Simulation summary

DFT (r2SCAN) predicts that SrCu2GeS4 (P3_221) has an elastic tensor component C11 of 107 GPa, an elastic tensor component C12 of 40.2 GPa, an elastic tensor component C13 of 43.6 GPa, an elastic tensor component C33 of 114 GPa, an elastic tensor component C44 of 32.3 GPa and an elastic tensor component C14 of -1.5 GPa.

r2SCAN+rVV10 predicts that BaAg2SiSe2S2 (C2) has a mean Bader charge on silver atoms of 0.34 e, a mean Bader charge on barium atoms of 1.50 e, a mean Bader charge on silicon atoms of 2.48 e, a mean Bader charge on selenium atoms of -1.09 e and a mean Bader charge on sulfur atoms of -1.25 e.

DFT (r2SCAN) predicts that ScMo2Fe9 (R-3m) has a μ_0M_s of 1.49 T and a spin polarization of the density of states at the Fermi level of 25 %.

DFT (r2SCAN) gives Ba2Pd4InSn (P-3m1) an elastic tensor component C11 of 119 GPa, an elastic tensor component C12 of 53.0 GPa, an elastic tensor component C13 of 25.2 GPa, an elastic tensor component C33 of 77.1 GPa, an elastic tensor component C44 of 13.3 GPa and an elastic tensor component C14 of 0.9 GPa.

r2SCAN+U gives CuNiHfO4 (P-1) a magnetization M of 0.05 Bohr magnetons per atom.

DFT (r2SCAN) predicts that In4SnO7 (Pmn21) has a r2SCAN-calculated ε_inf of 4.16.

DFT (r2SCAN) predicts that LiRh4In3 (I4/mmm) has a L* (CIELAB colour) of 79, an a* value of -2, a b* (CIELAB color) of 2 and a CIELAB chroma of 3.

r2SCAN with HSE06 band edges gives a F dopant on an O site in Bi3Ga5O12 (Ia-3d) (remark: further charges may be stable) an E(+1/-1) - E_VBM of 3.63 eV and an E_CBM - E(+1/-1) of 0.77 eV.

r2SCAN+rVV10 gives K6Na3AlSb4 (P6_3/mmc) (at 300 K) a lattice contribution to the thermal conductivity parallel to a of 0.77 W/m-K, a κ_L along b of 0.77 W/m-K and a lattice thermal conductivity along the c axis of 0.78 W/m-K.

DFT (r2SCAN) gives LaNiPdGa (P-6m2) a reflectance at 450 nm of 46 %, a reflectance at 550 nm of 56 %, a reflectance at 633 nm of 51 % and a reflectance at 650 nm of 49 %.

r2SCAN+rVV10 predicts that Cs2AgCl3 (Pnma) has a minimum silver–chlorine bond distance d_min of 2.57 Å and a minimum cesium–chlorine bond distance d_min of 3.44 Å.

vdW-DF3-opt2 predicts that NbTaV (Imma) has an average DOS within approximately ±0.4 eV of the Fermi level of 1.177 states/eV per atom and a NbV2–NbTa2 mixing energy (Fd-3m endmembers as reference) of 9.119 meV/atom.

G0W0@r2SCAN predicts that TaNb2O7F (Cmmm) (start: r²SCAN) has a lowest direct r2SCAN+G0W0 bandgap of 4.11 eV and a difference between the direct and fundamental band gaps (G0W0 from r2SCAN) of 0.73 eV.

DFT (r2SCAN) gives orthorhombic barium metasilicate a powder d_eff of 0.18 pm/V, a maximum SHG coefficient d for parallel pump and harmonic polarizations of 0.24 pm/V and a Miller δ of 0.028 pm/V.

r2SCAN+rVV10 and r2SCAN predicts that CsTmS2 (R-3m) has a frequency of the most intense IR-active phonon of 177 cm^-1, an intensity of the strongest IR band of 1063 km/mol, an infrared intensity sum of 1393 km/mol and a maximum polar-mode LO frequency ω_LO of 298 cm^-1.

rVV10 predicts that beryllium sulfide (R-3m) has a calculated E_gap of 3.23 eV. Experimentally, BeS (F-43m) has a band gap of 5.5 eV.